Calculated properties

When a (001) slab of CoCr₂Te₄ (~12 Å thick, indexed on the ordered crystal's axes, outermost Te replaced by Se) is calculated with r2SCAN meta-GGA, the work function Φ is 4.93 eV.
When a (210)-oriented surface of pyrite copper ditelluride (half a plane of Cu termination above 2 Te) is calculated with r2SCAN meta-GGA, the work function Φ is 5.14 eV.